Computed values

chalcopyrite CuInTe$_{2}$, holes
functional: r2SCAN with spin–orbit coupling
remark: The undoped crystal's own electrons and holes change the coefficient by 10 μV/K or more up to 10¹⁸ per cm³ at 600 K and up to 10¹⁹ at 900 K, and the second set's often at heavier doping and lower temperature too. Those values, of which some even have their sign reversed, hang on the gap, and on giving electrons and holes the same relaxation time. r2SCAN usually makes a gap too narrow. HSE06 gives these bands a gap of 0.80 eV
highest power factor over relaxation time (300 K): 5.0 ×10¹⁰ W/(m K² s)
highest power factor over relaxation time (600 K): 18 ×10¹⁰ W/(m K² s)
highest power factor over relaxation time (900 K): 37 ×10¹⁰ W/(m K² s)

cubic NaCl (100)/cubic AlAs (100) heterojunction
functional: r2SCAN+rVV10 with HSE06 band edges
valence offset (film less substrate): -4.18 eV
conduction offset (film less substrate): 0.523 eV

MgPd$_{2}$In (P4/mmm)
functional: r2SCAN meta-GGA
states at the Fermi level per eV per atom of its element (Pd 4d): 0.23
states at the Fermi level per eV per atom of its element (In 5s): 0.092
states at the Fermi level per eV per atom of its element (In 5p): 0.42

MgZn$_{2}$In$_{2}$O$_{6}$ (R3m), +1% biaxial strain in the (11-20) plane
functional: DFT (PBEsol)
energy relative to the unstrained cell: 1.390 meV/atom
mean in-plane stress, positive in tension: 1.761 GPa

RaMn(CO3)F2 (P63/m)
functional: r2SCAN+U
mean spins with what they induce (Mn): 5 μB

Y3MgPd4 (P4/mmm)
functional: r2SCAN meta-GGA
quadrupole coupling size (Pd): 60.3 MHz
highest NQR line (Pd): 16.0 MHz

NaBaNb$_{2}$O$_{6}$ (P4/mmm)
functional: SevenNet-0 (machine-learned potential)
lowest optical phonon at the zone centre (negative if imaginary): 58.53 cm⁻¹

AuAsO4 (C2/c), S on O's site, site 8f at 0.02 0.23 0.07
functional: r2SCAN with HSE06 band edges
emission width at 300 K (electron capture at charge +1): 0.38 eV

NpHBr$_{6}$ (C2/m)
functional: HSE06 hybrid DFT
calculated least direct gap: 1.71 eV

Fe5Co3 (Im-3m)
functional: r2SCAN with spin–orbit coupling
spin magnetisation: 2.44 T

CdPd$_{5}$Zn$_{2}$ (I4/mmm)
functional: DFT (PBEsol)
density of states within about 0.4 eV of the Fermi level: 0.360 states/eV per atom

Cu$_{2}$CdSnSeS$_{3}$ (Cm)
functional: HSE06 hybrid DFT
calculated band gap: 1.00 eV

NaFe$_{2}$Mo$_{3}$O$_{12}$ (P$\bar{1}$)
functional: r2SCAN+U
energy above hull: 5 meV/atom
density: 3.89 g/cm³

alpha-YbH$_{2}$
functional: r2SCAN meta-GGA
electron density of states mass: 2.1 m_e
effective density of conduction states at 300 K: 7.5e+19 per cm³
distance to the next conduction band: 0.00 eV
hole mass: 31 m_e
distance to the next valence band: 0.00 eV

Ba2Ta2O7 (Imma)
functional: r2SCAN meta-GGA
distance to the next valence band: 0.13 eV

Na$_{5}$CuO$_{2}$S (P4/mmm)
functional: r2SCAN meta-GGA
electron Frohlich coupling: 3.05
electron polaron binding: 106 meV
electron polaron mass: 1.2 m_e
hole Frohlich coupling: 7.79
mean longitudinal polar phonon: 33 meV